DFT results

When monolayer PbI2 on Pt(100) is calculated with r2SCAN+rVV10 with HSE06 band edges (remark: the sheet didn't stay whole; this method failed a lab check: a barrier's change between two contacts, against spectra), the hole barrier is 1.418 eV.